## AlAu2Nb2 (Cmmm)
DFT-r2SCAN results
plasma energy: 4.25 eV
RMS Fermi velocity: 3.86 ×10⁵ m/s
ρ_0 × λ: 12.4 ×10⁻¹⁶ Ω m²
smallest principal plasma frequency: 3.01 eV
highest plasma frequency ω_p in any direction: 5.58 eV
best-axis ρλ: 8.05 ×10⁻¹⁶ Ω m²

## Au3Ac3As4 (I-43d)
DFT-r2SCAN results
average volume per atom: 26 A^3/atom